crystal; symmetry; theory; result
Fe3Ni5; P2/m; DFT (PBEsol); "unit cell volume 85.56 Å³; number of atoms in the cell 8; volume per atom 10.69 Å³"
rhombohedral Ga₂Tl₂Se₃Te; R3m; rVV10; "unit cell volume (hexagonal axes, 24 atoms) 728.3 Å³; volume per atom 30.35 Å³"